Simulation summary

According to hybrid DFT (HSE06), the point defect S_I in a sheet of CdI2 (cadmium diiodide) (site fraction 1/24) has an IP of 7.0 eV.

According to DFT (r2SCAN), YNi4Ga [Cmmm] has an E_form of -0.5 eV atom⁻¹.

According to r²SCAN with HSE06's shift, amorphous Ge–As–Te (36 at.% Ge, 25 at.% As and 39 at.% Te) (remark: a learned potential made the glass; this method failed a lab check: Tauc gap, between like materials) has a calculated Tauc-plot optical bandgap of 0.509 eV.

According to r²SCAN+rVV10, ZnBeTe2 [Pmn21] has a Zn-projected mean phonon frequency of 149 cm-1, a Be-projected mean phonon frequency of 414 cm-1 and a Te-projected mean phonon frequency of 118 cm-1.

At the hybrid DFT (HSE06) level, Sr2CoPdO4 [I4/mmm] shows a maximum magnetic moment on an individual atom of 2.49 μB, a magnetisation μ0M of 0.00 T and an energetic preference for ferromagnetism over the lowest-lying alternative ordering of -20 meV per magnetic atom.

At the DFT (r2SCAN) level, La2YMgFe [P4/mmm] shows an average Bader volume per La atom of 29.5 Å3, an average Bader volume per Y atom of 24.2 Å3, an average Bader volume per Mg atom of 40.5 Å3 and an average Bader volume per Fe atom of 24.4 Å3.

According to r²SCAN+SOC, electrons in CsCu2Sc3Te6 [C2/m] (remark: The undoped crystal's own electrons and holes change the coefficient by 10 μV/K or more up to 10¹⁹ per cm³ at 300 K, up to 10²⁰ at 600 K and up to 10²⁰ at 900 K, and the second set's often at heavier doping and lower temperature too. Those values, of which some even have their sign reversed, hang on the gap, and on giving electrons and holes the same relaxation time. r2SCAN usually makes a gap too narrow. HSE06 gives these bands a gap of 0.47 eV) has a Seebeck coefficient S at T = 900 K and doping concentration 1e+18 cm⁻³ of 11 uV/K, a Seebeck coefficient S at T = 900 K and doping concentration 1e+19 cm⁻³ of -5 uV/K, a Seebeck coefficient S at T = 900 K and doping concentration 1e+20 cm⁻³ of -135 uV/K and a Seebeck coefficient S at T = 900 K and doping concentration 1e+21 cm⁻³ of -117 uV/K.

At the DFT (r2SCAN) level, the (110) surface of MnRh [Pm-3m] (terminated by MnRh over MnRh) shows an atom-projected moment m of the Mn atoms closest to the surface of 4.09 μB.

According to r²SCAN+rVV10, PbPuBr6 [C2/m] has a magnetic moment of 0.5 Bohr magnetons per atom.

According to r²SCAN shifted to the HSE06 gap, half-Heusler TaRuSb has a direct optical absorption coefficient α at λ = 589 nm of 0.00 per μm and a limiting efficiency of a 0.5-micrometre-thick solar cell based on the direct absorption spectrum of 4.4 %.

At the DFT-PBEsol level, Ta4RhSn [I422] shows an electronic density of states near the Fermi level (within about 0.4 eV) of 0.854 states/eV per atom.

At the DFT (r2SCAN) level, Si3GeSn2 [I-4m2] (biaxially strained by +2% in the (001) plane) shows a lowest zone-centre optic mode frequency (negative when imaginary) of 71.64 cm-1, an average κL at 300 K of 49.79 W/(m·K), a phonon thermal conductivity perpendicular to the c-axis at 300 K of 55.66 W/(m·K) and an orientation-averaged phonon thermal conductivity at 300 K for isotopically pure material of 66.37 W/(m·K).

According to r²SCAN with HSE06 band edges, interstitial O in Au2(Se2O5)(SeO3)2 [C2/c] (in equilibrium with the phases into which the crystal would decompose) has a formation energy E_f of the defect with charge +2 for a Fermi level at the top of the valence band of 0.87 eV, a formation energy E_f of the defect with charge +1 for a Fermi level at the top of the valence band of 0.73 eV, a formation energy E_f of the defect with charge 0 for a Fermi level at the top of the valence band of 1.22 eV, a formation energy E_f of the defect with charge -1 for a Fermi level at the top of the valence band of 4.78 eV and a formation energy E_f of the defect with charge -2 for a Fermi level at the top of the valence band of 7.07 eV.

At the DFT (r2SCAN) level, Ti7Ga2 [P-3m1] shows an average interband contribution to Im(ε) in the 800–2500 nm range of 38.

According to DFT (r2SCAN), CaZn2Ga2 [I4/mmm] has a plasma energy ħω_p of 6.38 eV, an RMS Fermi velocity of 9.89 ×10⁵ m/s, a ρλ of 12.3 ×10⁻¹⁶ Ω m², a ħω_p,min of 6.00 eV, a maximum plasma frequency of 7.09 eV and a ρλ product along the best axis of 10.3 ×10⁻¹⁶ Ω m².

According to DFT (r2SCAN), Pd8Cu2S [Immm] has an interband contribution to ε2 at 3 eV of 12 and an interband contribution to ε2 at 5 eV of 5.4.

At the DFT (r2SCAN) level, Ba4InSbO8 [Cmmm] (at a temperature of 600 K) shows a median heat-carrier MFP of 12 nm, a median group velocity of heat-carrying phonons of 2.5 km s⁻¹ and a τ_median of heat-conducting phonons of 4.4 ps.

According to hybrid DFT (HSE06), GeSe (germanium(II) selenide) [Cmcm] has a calculated band gap of 0.0 eV. When GeSe (orthorhombic, Pnma) is measured, the band gap is 1.1 eV (indirect).

According to HSE06+SOC, holes in AgIn3Se5 [P1] has a Seebeck coefficient S at T = 900 K and doping concentration 1e+18 cm⁻³ of 677 uV/K, a Seebeck coefficient S at T = 900 K and doping concentration 1e+19 cm⁻³ of 481 uV/K, a Seebeck coefficient S at T = 900 K and doping concentration 1e+20 cm⁻³ of 291 uV/K and a Seebeck coefficient S at T = 900 K and doping concentration 1e+21 cm⁻³ of 130 uV/K.

At the DFT (r2SCAN) level, HgNi2S3 [P-3m1] shows a reflectance at 450 nm of 53 %, a reflectance at 550 nm of 48 %, a reflectance at 633 nm of 48 % and a reflectance at 650 nm of 48 %.

According to DFT (r2SCAN), ErPtAl [Pnma] has a density of states at the Fermi energy of 0.41 per eV per atom.

At the DFT (r2SCAN) level, Ba2CuAgSb2 [P-3m1] ((2,2) superlattice) shows a mean atomic volume of 31 A^3/atom.

According to DFT (r2SCAN), SrMoMnP2 [I-4m2] has an unscreened free-electron (Drude) plasma energy of 3.09 eV, a lowest bare plasma energy over all polarisations of 1.96 eV, a position of the lowest plasmon resonance of 16.78 eV, an αs (opaque sample) of 55 %, a visible transmittance T_vis at a film thickness of 10 nm of 33 % and a width of the hyperbolic region of 0.00 eV.

According to r²SCAN with HSE06 band edges, the point defect Sm_Ca in CaMg3SiN4 [I41/a] (remark: further charges may be stable) has a zero-phonon line for hole capture in charge state 0 of 3.18 eV, a lattice relaxation energy for hole capture by the 0 charge state of 0.67 eV, an average vibrational quantum for hole capture by a center of charge 0 of 56 meV, a lower-bound Huang-Rhys factor for capture of a hole by the defect with charge 0 of 12.1, a crossing-point barrier for nonradiative multiphonon hole capture by the center in charge state 0 of 2.33 eV and an Eem (radiative h⁺ capture, initial charge 0) of 2.50 eV.